DFT (PBEsol) predicts that CaTl2Bi2 (P63/mmc) has an atomic volume of 35.5 Å^3/atom.

r²SCAN+rVV10 predicts that C₈H₇CdFO₆ (P1̄) has an energy above hull (E_hull) of 173 meV atom⁻¹, a cohesive energy (E_coh) of 4.97 eV/atom and a mass density of 2.43 g/cm³.

DFT (r2SCAN) gives amorphous Al₂O₃ covered by crystalline Cr₃W (remark: a learned potential made the glass) a work function of the separated electrode of 4.784 eV and a work of separation W_sep without relaxation of 2.443 J m⁻².

DFT (PBEsol) gives ordered KNa₀.₅Li₀.₅Se (P4̄m2) an average electronic part of the relative permittivity of 4.015, an isotropically averaged refractive index n(λ → ∞) of 2.004 and a birefringence Δn (ne − no) of -0.023.

r²SCAN with HSE06 band edges gives Pt2Si on Si(110), with segregated Be (remark: this method failed its lab check) an n-type barrier height of 0.78 eV and a p-type barrier height of 0.34 eV.

r²SCAN+U gives monoclinic Mo₉O₂₆ (P2/c) (remark: the magnetic order is undecided) a net magnetic moment μ of 0.00 μB per atom.

DFT (r2SCAN) predicts that a neutral Rh vacancy in Rh7B3 (P63mc) (site 6c at 0.46 0.54 0.51, Rh-rich) has a defect formation energy (no ionic relaxation) of 1.49 eV and a change in total magnetic moment of 0.0 Bohr magnetons.

revTPSS predicts that zinc blende ZnTe has a lattice parameter a of 6.110 Å. In the lab, it shows a = 6.104 Å (cubic, 300 K).

revTPSS predicts that Al₅Er₃O₁₂ (Ia3̄d) has a lattice parameter a of 11.972 Å. When Al5Er3O12 (Ia-3d) is measured, a = 11.98 Å (garnet).

hybrid DFT (HSE06) predicts that Al₃Ga₂BAs₆ (Cm) (-1.2% biaxial strain in the (010) plane) has a calculated energy band gap of 1.27 eV.

DFT (r2SCAN) predicts that Ba3CaF8 (I4/mmm) has an atomic volume of 18.1 Å^3/atom.

hybrid DFT (HSE06) predicts that TiV2 (Fd-3m) has an atomic volume of 14.6 Å^3/atom.